Simulation summary

OFR2 predicts that MoGaB4 [P6/mmm] (remark: doubtful: it relaxed to a cell whose proportions differ from the given one's by over 8%) has a cell volume per atom of 10.1 Å3/atom.
HSEsol predicts that Cu12Cd6ThGe5Te24 [C2] has a cell volume per atom of 28.5 Å3/atom.